crystal, symmetry, experiment, theory, result
Ca2GeSi2, #12, -, r2SCAN meta-GGA, rigidity modulus 29.0 GPa; modulus of elasticity 73.3 GPa; Poisson's coefficient ν 0.26; mass density 3.06 g cm⁻³; bulk modulus 50.1 GPa; universal anisotropy index A^U 0.95
WO3, P21/c, "WO3 (triclinic, P-1): density = 7.16 g/cm³", r2SCAN meta-GGA, rigidity modulus 48.3 GPa; modulus of elasticity 108 GPa; Poisson's coefficient ν 0.12; mass density 7.25 g cm⁻³; bulk modulus 39.3 GPa; universal anisotropy index A^U 0.98
Ca4Co3C5, #2, -, r2SCAN meta-GGA, rigidity modulus 35 GPa; modulus of elasticity 92 GPa
Sc5MnIr6, Immm, -, r2SCAN meta-GGA, rigidity modulus 82.4 GPa; modulus of elasticity 215 GPa; Poisson's coefficient ν 0.30; mass density 12.3 g cm⁻³; bulk modulus 183 GPa; universal anisotropy index A^U 0.16
Y2TiS5, Pnma, -, r2SCAN meta-GGA, rigidity modulus 48.0 GPa; modulus of elasticity 123 GPa; Poisson's coefficient ν 0.28; mass density 4.14 g cm⁻³; bulk modulus 89.6 GPa; universal anisotropy index A^U 0.19
MgPtZn, #63, -, r2SCAN meta-GGA, rigidity modulus 40 GPa; modulus of elasticity 106 GPa
Cu2GaSe2S, #9, -, r2SCAN meta-GGA, rigidity modulus 26.8 GPa; modulus of elasticity 71.9 GPa; Poisson's coefficient ν 0.34; mass density 5.30 g cm⁻³; bulk modulus 75.7 GPa; universal anisotropy index A^U 1.0
ordered Ba0.5Sr0.5, #65, -, r2SCAN meta-GGA, rigidity modulus 6.1 GPa; modulus of elasticity 15.3 GPa; Poisson's coefficient ν 0.25; mass density 3.03 g cm⁻³; bulk modulus 10.4 GPa; universal anisotropy index A^U 2.1
La2YAg, I4/mmm, -, r2SCAN meta-GGA, rigidity modulus 20.8 GPa; modulus of elasticity 52.5 GPa; Poisson's coefficient ν 0.26; mass density 6.39 g cm⁻³; bulk modulus 36.6 GPa; universal anisotropy index A^U 0.26
La2IrAu, #11, -, r2SCAN meta-GGA, rigidity modulus 19.2 GPa; modulus of elasticity 53.0 GPa; Poisson's coefficient ν 0.38; mass density 10.6 g cm⁻³; bulk modulus 72.0 GPa; universal anisotropy index A^U 0.86
Ba2NbWO6, #225, -, r2SCAN+U, rigidity modulus 94.6 GPa; modulus of elasticity 240 GPa; Poisson's coefficient ν 0.27; mass density 7.74 g cm⁻³; bulk modulus 171 GPa; universal anisotropy index A^U 0.24
TaNb2Pd, Cmmm, -, r2SCAN meta-GGA, rigidity modulus 63.0 GPa; modulus of elasticity 170 GPa; Poisson's coefficient ν 0.35; mass density 11.5 g cm⁻³; bulk modulus 193 GPa; universal anisotropy index A^U 0.63
KLiO, #64, -, r2SCAN meta-GGA, rigidity modulus 14.8 GPa; modulus of elasticity 39.6 GPa; Poisson's coefficient ν 0.33; mass density 2.36 g cm⁻³; bulk modulus 35.3 GPa; universal anisotropy index A^U 24
Sr2RuZn6, P-3m1, -, r2SCAN meta-GGA, rigidity modulus 19.9 GPa; modulus of elasticity 52.6 GPa; Poisson's coefficient ν 0.32; mass density 6.21 g cm⁻³; bulk modulus 46.6 GPa
Ba3Bi2O, #63, -, r2SCAN+rVV10, rigidity modulus 18.7 GPa; modulus of elasticity 47.3 GPa; Poisson's coefficient ν 0.26; mass density 6.67 g cm⁻³; bulk modulus 32.0 GPa; universal anisotropy index A^U 0.52
Y18MnMo5O36, #2, -, r2SCAN+U, rigidity modulus 60 GPa; modulus of elasticity 160 GPa
SrCaPdGa, #38, -, r2SCAN meta-GGA, rigidity modulus 16.3 GPa; modulus of elasticity 42.1 GPa; Poisson's coefficient ν 0.30; mass density 4.56 g cm⁻³; bulk modulus 33.9 GPa; universal anisotropy index A^U 0.39
SrMg6In2, #123, -, r2SCAN meta-GGA, rigidity modulus 21.6 GPa; modulus of elasticity 54.5 GPa; Poisson's coefficient ν 0.26; mass density 3.31 g cm⁻³; bulk modulus 38.6 GPa; universal anisotropy index A^U 1.1
MgAl2Cl8, C2/c, -, r2SCAN+rVV10, rigidity modulus 6.8 GPa; modulus of elasticity 17.2 GPa; Poisson's coefficient ν 0.26; mass density 2.16 g cm⁻³; bulk modulus 10.6 GPa; universal anisotropy index A^U 2.3
4H-zinc sulphide, #186, "ZnS (phase not stated): Young's modulus = 75 GPa (single crystal); ZnS (β, F-43m): shear modulus = 31.2 GPa", r2SCAN meta-GGA, rigidity modulus 36 GPa; modulus of elasticity 93 GPa
LaY11, #191, -, r2SCAN meta-GGA, rigidity modulus 21.5 GPa; modulus of elasticity 54.0 GPa; Poisson's coefficient ν 0.26; mass density 4.54 g cm⁻³; bulk modulus 36.9 GPa; universal anisotropy index A^U 0.26
cotunnite-type manganese difluoride, #62, "MnF2 (P42/mnm): density = 3.98 g/cm³ (given as specific gravity), bulk modulus = 86 GPa; MnF2 (rutile, P42/mnm): shear modulus = 30.8 GPa (298 K, Hill average from single-crystal elastic constants, ultrasonic pulse), Poisson's ratio = 0.349 (293 K, Hill average of single-crystal constants, pulse ultrasonic)", r2SCAN+U, rigidity modulus 29.3 GPa; modulus of elasticity 78.9 GPa; Poisson's coefficient ν 0.34; mass density 4.78 g cm⁻³; bulk modulus 78.8 GPa; universal anisotropy index A^U 1.2
Pd8Al2Sn, #12, -, r2SCAN meta-GGA, rigidity modulus 43.1 GPa; modulus of elasticity 119 GPa; Poisson's coefficient ν 0.38; mass density 10.2 g cm⁻³; bulk modulus 159 GPa; universal anisotropy index A^U 0.99
Sr5AgIn4, #123, -, r2SCAN meta-GGA, rigidity modulus 18.3 GPa; modulus of elasticity 45.7 GPa; Poisson's coefficient ν 0.25; mass density 5.10 g cm⁻³; bulk modulus 30.8 GPa; universal anisotropy index A^U 1.0